Computed values

According to MACE-MPA-0+D3(BJ) (machine-learned potential), Ba2O6TiZr (P4/mmm) has a cell volume of 139.8 Å³ and a number of formula units Z of 1. According to GGA-PBE, HfO5W (Amm2) has a conventional cell volume (14 atoms) of 202.1 Å³. At the r2SCAN+SOC level, GaNb (P2_1/m) shows a cell volume V (Z = 2) of 65.90 Å³. At the PET-OMat-S (machine-learned potential) level, magnesium hexafluorostannate (MgSnF6) (Fm-3m) shows a unit cell volume of 511.6 Å³, a number of formula units Z of 4 and a volume per atom of 15.99 Å³. At the r²SCAN level, BaCu2P2 (I4/mmm) shows a conventional cell volume of 192.4 Å³ and a number of formula units Z of 2. At the GGA-PBEsol level, BrNiO3Sr2 (P4/nmm) shows a conventional cell volume (Z = 2) of 226.4 Å³. According to MACE-MPA-0 (machine-learned potential), Cs2H9Mg3Rb (R-3m) has a unit cell volume (hexagonal axes) of 735.9 Å³, a number of atoms in the cell of 45 and a volume per atom of 16.35 Å³. According to r2SCAN+rVV10, YAg5Te4 (P2/c) has a volume of the unit cell (20 atoms) of 516.6 Å³ and a volume per atom of 25.83 Å³. At the r²SCAN level, Mo2O11Sb2 (P-1) shows a unit cell volume (30 atoms) of 360.0 Å³. At the r²SCAN level, I4In2Mg (P4_2/mbc) shows a cell volume V (Z = 4) of 1244 Å³. At the r2SCAN+U level, Br6In2NaU (R3) shows a unit cell volume (hexagonal axes) of 1095 Å³ and a number of formula units Z of 3. At the GGA-PBEsol level, InBi (F-43m) shows a unit cell volume of 303.1 Å³, a number of formula units Z of 4 and a volume per atom of 37.89 Å³. According to GGA-PBEsol, MgCuSi (P4/nmm) has a unit cell volume of 93.29 Å³ and a number of atoms in the cell of 6. According to GGA-PBEsol, AlCrMo (I4mm) has a cell volume (6 atoms) of 82.74 Å³. According to SCAN+rVV10, O4PdSr2 (Cmmm) has a unit-cell volume (Z = 2) of 232.2 Å³. According to HSE, cubic antiperovskite Ca3GeO (Pm-3m) has a volume of the conventional unit cell (Z = 1) of 105.4 Å³ and a volume per atom of 21.08 Å³.